Calculated properties

NaGaTe2 (space group P-4m2), +1% (001) biaxial strain / PBE0 / calculated smallest direct gap 1.814 eV / median energy of the optical transitions 5.909 eV
Nb6C2ON3 (space group Cm), +2.4% biaxial strain in the (001) plane, other dimensions held / r2SCAN+SOC / density of states within about 0.4 eV of the Fermi level 0.153 states/eV per atom / energy relative to the unstrained cell 26.70 meV/atom / mean in-plane stress, positive in tension 14.41 GPa
spinel tin nitride (space group Fd$\bar{3}$m), (100) slab, a half layer of Sn termination above 2 N, from the bulk band edges / HSE06 / surface electron affinity 4.6 eV
InAl7N8 (space group Cm), Mg on In's site / r2SCAN with HSE06 band edges (remark: further charges may be stable) / emission width at 300 K (electron capture at charge 0) 0.52 eV
CeBi2O4Te (space group P4/mmm, no. 123) / r2SCAN+U / interband ε2 (3 eV) 11 / interband ε2 (5 eV) 9.0
C$_{12}$H$_{13}$Cl$_3$O (space group P2$_1$) / r2SCAN+rVV10 / energy above hull 159 meV/atom / cohesive energy 4.66 eV/atom / density 1.52 g/cm³
Hg$_2$TeSe (space group P$\bar{4}$m2) / r2SCAN+rVV10 / states at the Fermi level per eV per atom of its element (Hg 5d) 0.001 / states at the Fermi level per eV per atom of its element (Te 5s) 0.00 / states at the Fermi level per eV per atom of its element (Te 5p) 0.015 / states at the Fermi level per eV per atom of its element (Se 4p) 0.010
CsBaBi$_2$ (space group C2/m) / r2SCAN / formation energy -0.7 eV per atom
Ti16Fe15As (space group Fm-3m) / r2SCAN / magnetic moment 0.3 μB per atom
WMo$_5$C$_6$ (space group P$\bar{6}$m2) / optB88-vdW / density of states within about 0.4 eV of the Fermi level 0.228 states/eV per atom
CaSn$_2$Bi$_2$ (space group R$\bar{3}$m) / PET-OMAD-S (machine-learned potential) / lowest optical phonon at the zone centre (negative if imaginary) 47.62 cm⁻¹
ScZrRuGa (space group P4mm) / r2SCAN / nearest neighbours (Sc–Ru) 2.80 Å / nearest neighbours (Zr–Ru) 2.80 Å / nearest neighbours (Sc–Ga) 2.88 Å
MgPd2Au (space group Fm-3m) / r2SCAN / states at the Fermi level 0.20 per eV per atom
non-crystalline As$_{10}$Ge$_{20}$Se$_{70}$ / r2SCAN+D3 (remark: a learned potential made the glass) / formation energy -0.119 eV/atom
YZr5N4 (space group C2/m) / r2SCAN / nearest neighbours (Zr–N) 2.24 Å / nearest neighbours (Y–N) 2.34 Å
Sc$_3$Au$_4$Al$_2$ (space group C2/m) / r2SCAN / colour CIELAB (L*) 77 / colour CIELAB (a*) 1 / colour CIELAB (b*) 6 / colour CIELAB (C*) 6